DFT results

1. TaBi2YO8 (Cmmm): DFT-r2SCAN unit cell volume (Z = 2) 341.8 Å³
2. Bi2ZnSr2 (Ibam): PBE+D3(BJ) conventional cell volume (Z = 4) 668.1 Å³, volume per atom 33.41 Å³